Computed values

r2SCAN+rVV10 with HSE06 band edges run on I41/amd TiO2(112) on P-43m Cu3VS4(100) finished: E_v(TiO2) - E_v(Cu3VS4) = -2.61 eV, E_c(TiO2) - E_c(Cu3VS4) = -1.02 eV
r2SCAN+rVV10 with HSE06 band edges run on P63mc beryllium oxide (10-10)/P42/mbc palladium(II) selenide (100) interface finished: E_v(BeO) - E_v(PdSe) = -3.13 eV, E_c(BeO) - E_c(PdSe) = 5.56 eV